DFT results

Zn$_{6}$CuPtBa$_{2}$ [No. 166]
functional: r²SCAN
spectral extent of optical hyperbolicity: 0.00 eV
interband ε$_{2}$ averaged over 800–2500 nm: 43

Zn$_{4}$Ni$_{2}$La [No. 136]
functional: r²SCAN
spectral extent of optical hyperbolicity: 0.00 eV
interband ε$_{2}$ averaged over 800–2500 nm: 37

Zn$_{8}$Ru$_{3}$La$_{3}$ [No. 71]
functional: r²SCAN
spectral extent of optical hyperbolicity: 0.00 eV
interband ε$_{2}$ averaged over 800–2500 nm: 48

MgIrAl2 [Cmcm]
functional: r²SCAN
spectral extent of optical hyperbolicity: 0.00 eV
interband ε$_{2}$ averaged over 800–2500 nm: 31

Zn$_{6}$La$_{2}$Sr [No. 191]
functional: r²SCAN
spectral extent of optical hyperbolicity: 0.00 eV
interband ε$_{2}$ averaged over 800–2500 nm: 39

AlCuSr$_{2}$ [No. 160]
functional: r2SCAN+rVV10
spectral extent of optical hyperbolicity: 0.00 eV
interband ε$_{2}$ averaged over 800–2500 nm: 32

CuPd$_{6}$Sc$_{5}$ [No. 71]
functional: r²SCAN
spectral extent of optical hyperbolicity: 0.00 eV
interband ε$_{2}$ averaged over 800–2500 nm: 32

PdAu2Sn2 [C2/c]
functional: r²SCAN
spectral extent of optical hyperbolicity: 0.00 eV
interband ε$_{2}$ averaged over 800–2500 nm: 59